We ran r²SCAN with HSE06 band edges on the N_O defect in Al2 Ge2 O7 [C2/c] (at (0.1, 0.08, 0.1), Wyckoff 8f, defect E_form minimized over allowed chemical potentials) and found that its defect formation enthalpy with the Fermi energy at midgap is 3.20 eV.
We ran r2SCAN on the (112) surface plane of Ag6 Ga1 Zn1 [P4/mmm] and found that its adsorption energy of the undissociated O2 molecule with the r²SCAN meta-GGA is -0.96 eV.
When B2 Ba1 La1 Pt8 [P6/mmm] is calculated with r2SCAN, the avg. Bader vol. (Ba) is 20.0 Å3, the avg. Bader vol. (La) is 21.1 Å3, the avg. Bader vol. (Pt) is 18.7 Å3 and the avg. Bader vol. (B) is 6.5 Å3.
When Mn1 O3 Zr1 [R-3] is calculated with r²SCAN+U shifted to the HSE06 gap, the ordinary index n_o at 589 nm (E ⊥ c) is 2.12 and the refractive index at 589 nm for light polarized along c is 2.03.
When Cl4 Li1 Mg1 Na1 [P2/m] is calculated with HSE06+BSE, the lowest direct exciton binding energy is 0.763 eV, the E_opt (first bright exciton) is 6.136 eV and the BSE refractive index at 589 nm is 1.782.
When RbAg(NO3)F [P-6m2] is calculated with GW (G0W0 from r²SCAN), the calculated energy gap is 4.8 eV.
We ran r2SCAN on Bi1 La1 [Fm-3m] and found that its ΔE_f is -1.3 eV per atom. As measured, it has a formation enthalpy of -53 kcal/mol (NaCl type).
We ran derived from the RPA on the spins' coupling (on r²SCAN+U's orbitals) on Mn1 O4 Pr1 [I41/amd] and found that its ΔE_RPA = E(FM) − E(lowest antiparallel order) is 10 meV per magnetic atom.
We ran r2SCAN on As1 Cr1 Se1 [P213] (remark: without LO-TO splitting) and found that its ω_max(Γ) is 273 cm-1.
When Ce4 Ni1 Sb4 [P-43m] is calculated with r2SCAN, the K_0 is 57 GPa.
When Cl3 I4 Sb3 Se1 [P3m1] is calculated with r²SCAN+rVV10, the energy above the hull (EAH) is 60 meV per atom, the E_coh is 2.47 eV per atom, the crystal density is 4.45 g/cc and the energy of formation including the spin-orbit interaction is -0.561 eV per atom.
We ran r²SCAN+D4 on Li3Cu(C5H4O3N2)(C6H4O3N)2(C7H4O3)·4H2O [P1] (remark: the magnetic order is undecided) and found that its largest local moment is 0.21 μB, its saturation magnetisation μ_0M_s is 0.00 T and its energetic preference for ferromagnetism over the lowest-lying alternative ordering is 0.0 meV per magnetic atom.
When the 193Ir Mössbauer spectrum of Sc2TiIr3 [P4/mmm] is calculated with r2SCAN, the mean isomer shift δ with respect to metallic iridium is 1.27 mm/s.
When Mo2 Se2 Te4 W1 [P3m1] (-1% (0001) biaxial strain) is calculated with SCAN+rVV10, the calculated energy gap is 0.6 eV.
When C4 Hg1 Mn1 N4 S4 [I-4] is calculated with r2SCAN, the principal EFG component V_zz at the N site is -3.37 ×10²¹ V/m², the η_Q(N) is 0.57, the magnitude of the N quadrupole coupling constant is 1.66 MHz, the highest N NQR frequency is 1.48 MHz, the principal EFG component V_zz at the S site is 19.3 ×10²¹ V/m² and the η_Q(S) is 0.73.
We ran r²SCAN+rVV10 on Ba2 Se4 Th1 [Pbam] and found that its crystal density is 5.76 g/cc, its energy above the lowest-energy combination of other phases is 19 meV per atom and its E_coh is 5.35 eV per atom.
When Br6 Cs1 K2 La1 [R3] is calculated with r²SCAN + SOC, the r2SCAN gap with SOC is 4.38 eV.
We ran r2SCAN on Ni7 V3 [C2/m] and found that its net magnetization is 0.0 μ_B/atom.
When the (112) surface plane of In5 Pt1 Tb1 [P4/mmm] is calculated with r2SCAN, the electron work function is 4.2 eV.
We ran r2SCAN on As2 K1 O8 Pa1 [P-3m1] and found that its electronic band gap at the r2SCAN level without SOC is 2.91 eV.
We ran HSE06 on Sc2 Te3 [Fddd] (strained +1.2% in shear between [100] and [001]) and found that its ⟨d_NN⟩ is 2.899 Å, its min. Te–1NN distance is 2.892 Å and its maximum first-shell Te–neighbour separation r_max is 2.968 Å.
We ran r2SCAN on Ag4 Ca2 In5 [Immm] and found that its hyperbolic bandwidth is 0.00 eV and its mean imaginary part of the interband dielectric function from 800 to 2500 nm is 45.
We ran r2SCAN on Ba2Cu6P3 [P-62m] and found that its imaginary dielectric function ε_2 (interband only) at 3 eV is 8.4 and its imaginary dielectric function ε_2 (interband only) at 5 eV is 5.0.
When Cu4 Nb1 [I4/m] is calculated with r2SCAN, the wavenumber of the lowest-lying optical phonon at the Brillouin zone centre (negative if imaginary) is 131.3 cm-1.